DFT results

compound	symmetry	method	remark	net moment [μB/formula unit]
trigonal Th2PON	P3m1	r2SCAN meta-GGA	-	0.00
triclinic K2SnBr6	P1	DFT (PBEsol)	-	0.00
rhombohedral MnBO3	R-3c	PBEsol+SOC	another spin order may be lower	4.00
trigonal CsMnInCl6	P312	r²SCAN+rVV10	-	5.00